Computed values

r²SCAN gives Mo2V5 [C2/m, no. 12] a formation energy per atom of -0.1 eV/atom.

r2SCAN with HSE06 band edges predicts that C_O in double perovskite Ca3TeO6 (Wyckoff position 4e (0.26, 0.73, 0.43), at the chemical potential limit most favorable to the defect) has a defect formation energy at mid-gap of 6.47 eV.

r²SCAN gives NiRhIn2 [P4/mmm] an interband part of Im ε(ω) at a photon energy of 0.5 eV of 46, an interband part of Im ε(ω) at a photon energy of 0.75 eV of 34, an interband part of Im ε(ω) at a photon energy of 1 eV of 22, an interband part of Im ε(ω) at a photon energy of 1.25 eV of 13, an interband part of Im ε(ω) at a photon energy of 1.5 eV of 13 and an interband part of Im ε(ω) at a photon energy of 2 eV of 11.

PET-OMat-S (machine-learned potential) predicts that Ti3Al2 [R-3m] has a lowest zone-center optical phonon frequency (negative if imaginary) of 167.7 cm⁻¹.

r2SCAN with HSE06 band edges gives V_P in ZnCaSrP2 [Cmc21, no. 36] (4a site (0, 0.42, 0.8), most favorable growth conditions for the defect) (remark: further charges may be stable) an E_form at the VBM (q = +3) of 0.45 eV, an E_form at the VBM (q = +2) of 0.37 eV and an E_form at the VBM (q = +1) of 0.52 eV.

r²SCAN gives Hf2NiGe [P21/m] a formation energy per atom of -0.7 eV/atom.

HSE06 predicts that the (0001) facet of Cr2Al4O9 [P-3c1, no. 165] (Al-terminated, with 3 O beneath, from the bulk band edges) has a CBM depth below vacuum of 1.5 eV.

r²SCAN predicts that Ti5Se4 [I4/m] has a volume scaling exponent of the magnetic moment of 12.9 and a K of 54.0 GPa.